triclinic Nb$_{8}$Sr$_{3}$CsO$_{16}$ in #2 was studied in r2SCAN, where its cell volume V (Z = 2) equals 789.0 Å³.
Within LDA, Ga4N2PAs in Pmm2 is found to have a cell volume V of 123.8 Å³, a number of formula units Z of 1 and a volume per atom of 15.47 Å³.
Within MACE-MPA-0 (machine-learned potential), NbHfO4 in Cmmm is found to have a cell volume V (12 atoms) of 150.8 Å³ and a volume per atom of 12.57 Å³.
Within PBEsol+D3, Na2PbCdCl6 in R3 is found to have a cell volume V (hexagonal axes, 30 atoms) of 747.2 Å³.
Within optB86b-vdW, trigonal SbSI in #156 is found to have a cell volume V (Z = 1) of 92.43 Å³ and a volume per atom of 30.81 Å³.
Within HSE12, orthorhombic InTi$_{4}$ in #71 is found to have a cell volume V (Z = 2) of 179.9 Å³ and a volume per atom of 17.99 Å³.
Within LDA, orthorhombic NbTaO$_{5}$ in #31 is found to have a cell volume V of 189.4 Å³ and a number of atoms in the cell of 14.
Within PW91, Sn8S3Se5 in C2/m is found to have a cell volume V of 873.0 Å³ and a number of formula units Z of 2.
orthorhombic PtSi$_{2}$P$_{4}$ in #33 was studied in r²SCAN+rVV10, where its cell volume V equals 894.3 Å³ and its number of atoms in the cell equals 56.
monoclinic BiBaTe$_{2}$F in #12 was studied in r²SCAN+D3(BJ), where its cell volume V (Z = 4) equals 636.0 Å³ and its volume per atom equals 31.80 Å³.
monoclinic Al$_{3}$CoW$_{4}$ in #8 was studied in HSE06, where its cell volume V (Z = 2) equals 238.3 Å³ and its volume per atom equals 14.89 Å³.
Within r2SCAN, monoclinic Bi$_{2}$PtPd$_{4}$ in #12 is found to have a cell volume V (Z = 2) of 264.2 Å³ and a volume per atom of 18.87 Å³.
hexagonal W$_{3}$NbS$_{4}$Se$_{4}$ in #187 was studied in rev-vdW-DF2, where its cell volume V equals 233.9 Å³ and its number of atoms in the cell equals 12.
Within PET-OMat-S (machine-learned potential), cubic MoTa$_{2}$Ti in #225 is found to have a cell volume V of 274.9 Å³, a number of formula units Z of 4 and a volume per atom of 17.18 Å³.
trigonal ZnMgO$_{2}$ in #156 was studied in MACE-MPA-0 (machine-learned potential), where its cell volume V equals 49.04 Å³, its number of formula units Z equals 1 and its volume per atom equals 12.26 Å³.
Within r2SCAN, BiMg2O4 in C2/m is found to have a cell volume V (Z = 4) of 360.4 Å³.
Within MACE-MPA-0 (machine-learned potential), tetragonal Pt$_{3}$PdSi$_{4}$ in #107 is found to have a cell volume V of 229.4 Å³ and a number of formula units Z of 2.
Within LDA, cubic PtRu$_{3}$ in #221 is found to have a cell volume V (4 atoms) of 53.84 Å³.
Within r²SCAN+rVV10, rhombohedral ZnNi$_{2}$Ba$_{2}$ in #166 is found to have a cell volume V (hexagonal axes) of 422.4 Å³ and a number of formula units Z of 3.
monoclinic V$_{3}$SnO$_{9}$ in #9 was studied in r²SCAN+U, where its cell volume V (52 atoms) equals 840.8 Å³.
Within PBE+D3(BJ), monoclinic ordered TiSTe$_{0.5}$Se$_{0.5}$ in #6 is found to have a cell volume V (6 atoms) of 124.0 Å³.
Within r2SCAN, trigonal Cu$_{2}$Mg$_{2}$Ca$_{3}$As$_{4}$ in #164 is found to have a cell volume V (Z = 1) of 234.1 Å³ and a volume per atom of 21.28 Å³.
Within PBEsol, tetragonal FeMnBa$_{2}$O$_{6}$ in #123 is found to have a cell volume V (Z = 1) of 119.3 Å³ and a volume per atom of 11.93 Å³.
Within r2SCAN, tetragonal Pd$_{2}$Ni$_{2}$Ba$_{2}$Sb$_{3}$ in #119 is found to have a cell volume V (18 atoms) of 441.0 Å³.